DFT results

When Sr5SeS4 (space group C2/m, monoclinic) (temperature: 600 K) is calculated with r2SCAN+rVV10, the lattice contribution to the thermal conductivity along a within one grain of size 100 nm is 2.5 W/mK, the b-axis lattice thermal conductivity of a single 100 nm grain is 2.9 W/mK and the lattice thermal conductivity κ_L of an individual 100 nm crystallite along the c axis is 2.5 W/mK.

When brannerite-type magnesium metavanadate (temperature: 300 K) is calculated with r2SCAN+rVV10, the lattice contribution to the thermal conductivity along a within one grain of size 100 nm is 5.6 W/mK, the b-axis lattice thermal conductivity of a single 100 nm grain is 10 W/mK and the lattice thermal conductivity κ_L of an individual 100 nm crystallite along the c axis is 3.6 W/mK.

We ran r²SCAN on the lanthanum zinc arsenide LaZn3As3 (space group Pnma, orthorhombic) (temperature: 300 K) and found that its lattice contribution to the thermal conductivity along a within one grain of size 100 nm is 0.91 W/mK, its b-axis lattice thermal conductivity of a single 100 nm grain is 2.1 W/mK and its lattice thermal conductivity κ_L of an individual 100 nm crystallite along the c axis is 1.0 W/mK.

We ran r²SCAN on CdCu2SiSeS3 (space group Cm, monoclinic) (temperature: 600 K) and found that its lattice contribution to the thermal conductivity along a within one grain of size 100 nm is 1.2 W/mK, its b-axis lattice thermal conductivity of a single 100 nm grain is 1.2 W/mK and its lattice thermal conductivity κ_L of an individual 100 nm crystallite along the c axis is 1.0 W/mK.

We ran r²SCAN on Ag2In2GeO6 (space group C2/m) (at 600 K) and found that its lattice contribution to the thermal conductivity along a within one grain of size 100 nm is 3.3 W/mK, its b-axis lattice thermal conductivity of a single 100 nm grain is 2.9 W/mK and its lattice thermal conductivity κ_L of an individual 100 nm crystallite along the c axis is 3.2 W/mK.

We ran r2SCAN+rVV10 on intermetallic K2AgBi (space group Cmcm, orthorhombic) (temperature: 300 K) and found that its lattice contribution to the thermal conductivity along a within one grain of size 100 nm is 0.57 W/mK, its b-axis lattice thermal conductivity of a single 100 nm grain is 0.52 W/mK and its lattice thermal conductivity κ_L of an individual 100 nm crystallite along the c axis is 0.69 W/mK.

We ran r²SCAN on Zn3As2O6 (zinc orthoarsenite) (space group P2_1/c, monoclinic) (temperature: 300 K) and found that its lattice contribution to the thermal conductivity along a within one grain of size 100 nm is 1.1 W/mK, its b-axis lattice thermal conductivity of a single 100 nm grain is 2.0 W/mK and its lattice thermal conductivity κ_L of an individual 100 nm crystallite along the c axis is 1.0 W/mK.

When the zinc aluminum oxide ZnAl10O16 (space group R3m, rhombohedral) (temperature: 600 K) is calculated with r²SCAN, the lattice contribution to the thermal conductivity along a within one grain of size 100 nm is 7.8 W/mK, the b-axis lattice thermal conductivity of a single 100 nm grain is 7.8 W/mK and the lattice thermal conductivity κ_L of an individual 100 nm crystallite along the c axis is 5.5 W/mK.

We ran r²SCAN on the strontium lutetium oxide Sr3Lu4O9 (space group R3, rhombohedral) (temperature: 300 K) and found that its lattice contribution to the thermal conductivity along a within one grain of size 100 nm is 2.6 W/mK, its b-axis lattice thermal conductivity of a single 100 nm grain is 2.6 W/mK and its lattice thermal conductivity κ_L of an individual 100 nm crystallite along the c axis is 2.4 W/mK.

When the sodium europium copper fluoride NaEuCu2F8 (space group I422, tetragonal) (temperature: 300 K) is calculated with r²SCAN, the lattice contribution to the thermal conductivity along a within one grain of size 100 nm is 1.7 W/mK, the b-axis lattice thermal conductivity of a single 100 nm grain is 1.7 W/mK and the lattice thermal conductivity κ_L of an individual 100 nm crystallite along the c axis is 1.9 W/mK.

When orthorhombic terbium cobaltite (temperature: 300 K) is calculated with r2SCAN+U, the lattice contribution to the thermal conductivity along a within one grain of size 100 nm is 5.9 W/mK, the b-axis lattice thermal conductivity of a single 100 nm grain is 5.9 W/mK and the lattice thermal conductivity κ_L of an individual 100 nm crystallite along the c axis is 5.5 W/mK.

When beta-osmium tetraphosphide (temperature: 300 K) is calculated with r²SCAN, the lattice contribution to the thermal conductivity along a within one grain of size 100 nm is 10 W/mK, the b-axis lattice thermal conductivity of a single 100 nm grain is 10 W/mK and the lattice thermal conductivity κ_L of an individual 100 nm crystallite along the c axis is 9.9 W/mK.